[r²SCAN+U+rVV10] RbTlCo2Br8 (space group P-1): field gradient Vzz (Rb) = -2.18 ×10²¹ V/m², field gradient's asymmetry (Rb) = 0.11, quadrupole coupling size (Rb) = 7.03 MHz, highest NQR line (Rb) = 3.52 MHz, field gradient Vzz (Tl) = -1.72 ×10²¹ V/m², field gradient's asymmetry (Tl) = 0.70